Computed values

1. ordered Sr0.5Ca0.5Pd in #123: r2SCAN meta-GGA worst-axis resistivity scaling figure of merit ρ_0 × λ 26.3 ×10⁻¹⁶ Ω m²
2. ordered AlSb0.5P0.5 in #122: r2SCAN+rVV10 bulk elastic modulus 72 GPa
3. Ac2CuRuO6 in #87: r2SCAN+U Cu 3d partial density of states at the Fermi level per eV per Cu atom 0.15, Ac 6d partial density of states at the Fermi level per eV per Ac atom 0.002, Ac 5f partial density of states at the Fermi level per eV per Ac atom 0.002, Ru 4d partial density of states at the Fermi level per eV per Ru atom 0.16, O 2p partial density of states at the Fermi level per eV per O atom 0.020
4. C9H12N2O3 in #2: r2SCAN+rVV10 bulk elastic modulus 15 GPa